Calculated properties

When PPtSr (P213) is calculated with r2SCAN, the opaque-surface solar absorptance α_sol is 55 %, the VLT (10 nm film) is 36 % and the average interband ε₂ between 800 and 2500 nm is 25.
When Sr3VPO8 (R3m) (at 2.5 GPa) is calculated with HSE06 (remark: without LO-TO splitting), the ω_max(Γ) is 1064 cm^-1.